zinc-blende BeS (space group F-43m) by LDA => unit cell volume (8 atoms) 110.9 Å³, volume per atom 13.86 Å³
Ni$_{2}$RhTe$_{2}$ (space group P2$_{1}$/m, No. 11) by r²SCAN => unit cell volume (Z = 2) 183.9 Å³, volume per atom 18.39 Å³
GeBi$_{2}$Se$_{2}$Te$_{2}$ (space group R3m, No. 160) by rev-vdW-DF2 => unit cell volume (hexagonal axes, 21 atoms) 628.1 Å³
Ba5Nb4O15 (space group P-3m1) by PET-MAD-S 1.6+D3(BJ) (machine-learned potential) => unit cell volume (Z = 1) 342.2 Å³
La$_{3}$SbN (space group Pnma, No. 62) by r²SCAN => unit cell volume (Z = 4) 548.2 Å³
Ba$_{3}$Pt$_{4}$In$_{4}$ (space group Immm, No. 71) by r²SCAN => unit cell volume 557.5 Å³, number of atoms in the cell 22, volume per atom 25.34 Å³
PdSnSb (space group F-43m, No. 216) by r²SCAN => unit cell volume 280.8 Å³, number of formula units Z 4
NbWS4 (space group Cm) by optB88-vdW => unit cell volume 228.1 Å³, number of atoms in the cell 12
ZnPb4Se4S4 (space group R3m) by RPBE => unit cell volume (hexagonal axes) 1205 Å³, number of atoms in the cell 39, volume per atom 30.90 Å³
CsOsTeO$_{6}$ (space group P-4m2, No. 115) by r²SCAN+rVV10 => unit cell volume 525.6 Å³, number of atoms in the cell 36
La$_{2}$FeO$_{5}$ (space group Cmc2$_{1}$, No. 36) by r²SCAN+U => unit cell volume 405.4 Å³, number of atoms in the cell 32
Sb2O2Te (space group I4/mmm) by GGA-PBEsol => unit cell volume (Z = 2) 182.5 Å³
GaCr$_{3}$Te$_{8}$ (space group R-3m, No. 166) by r²SCAN+rVV10 => unit cell volume (hexagonal axes) 1994 Å³, number of formula units Z 6
Hf$_{15}$NbGe$_{16}$ (space group Cm, No. 8) by LDA => unit cell volume (Z = 2) 1103 Å³, volume per atom 17.24 Å³
Nb$_{5}$Pd$_{4}$Au (space group P4/mmm, No. 123) by PET-MAD-S 1.6 (machine-learned potential) => unit cell volume 163.4 Å³, number of atoms in the cell 10
CuFeO(PO4) (space group Pnma) by r²SCAN => unit cell volume 346.9 Å³, number of formula units Z 4
TiVSi$_{2}$C$_{4}$ (space group Pm, No. 6) by LDA => unit cell volume 87.87 Å³, number of atoms in the cell 8
Mo$_{4}$NiC$_{2}$ (space group I4/mmm, No. 139) by r²SCAN => unit cell volume (14 atoms) 168.1 Å³, volume per atom 12.01 Å³
In (space group Pm-3m, No. 221) by PW91 => unit cell volume 29.70 Å³, number of atoms in the cell 1
Fr$_{3}$CrH$_{6}$ (space group Fm-3m, No. 225) by r²SCAN => unit cell volume (40 atoms) 834.8 Å³
Sc$_{3}$Co$_{8}$Sn (space group R3m, No. 160) by r²SCAN => unit cell volume (hexagonal axes) 496.8 Å³, number of atoms in the cell 36, volume per atom 13.80 Å³
CaAg$_{2}$Te$_{2}$ (space group P-3m1, No. 164) by GGA-PBEsol => unit cell volume 131.6 Å³, number of formula units Z 1
AlAsO$_{4}$ (space group C2, No. 5) by MACE-MPA-0 (machine-learned potential) => unit cell volume (Z = 8) 808.0 Å³
Li3VF6 (space group P21/c) by PBE+U => unit cell volume (20 atoms) 211.2 Å³, volume per atom 10.56 Å³